Compound & Space group & Method & Quadrupole coupling size (Al) [MHz] & Highest NQR line (Al) [MHz] \\
\hline
NbPt$_3$Al$_2$ & P4/mmm & r2SCAN meta-GGA & 2.15 & 0.645 \\